With r2SCAN, we obtain for the Ba-Ag-Au compound Ba2AgAu (Amm2) a cell volume (Z = 2) of 279.3 Å³.
Calculations on the Nb-W-Al compound NbW6Al (P4/mmm) with MACE-MPA-0 (machine-learned potential) yield a unit cell volume (8 atoms) of 128.8 Å³ and a volume per atom of 16.10 Å³.
Calculations on BaGdO6I (P312) with SevenNet-0 (machine-learned potential) yield a volume of the conventional unit cell of 158.4 Å³ and a number of atoms in the cell of 9.
With r2SCAN+rVV10, we obtain for the Hf-Co-Bi compound HfCo2Bi (P63/mmc) a unit-cell volume (8 atoms) of 132.5 Å³ and a volume per atom of 16.56 Å³.
Calculations on Hg4ZnS4Te (Imm2) with r2SCAN yield a unit cell volume (20 atoms) of 525.8 Å³.
Calculations on scandium iron germanide (ScFe6Ge6) (P6/mmm) with PBE yield a cell volume V of 178.1 Å³ and a number of atoms in the cell of 13.
With r2SCAN, we obtain for chromium ruthenium phosphide (CrRuP) (Pnma) a unit cell volume (Z = 4) of 160.2 Å³ and a volume per atom of 13.35 Å³.
Calculations on the Cs-Bi compound CsBi2 (Fd-3m) with PBEsol yield a cell volume of 895.5 Å³, a number of atoms in the cell of 24 and a volume per atom of 37.31 Å³.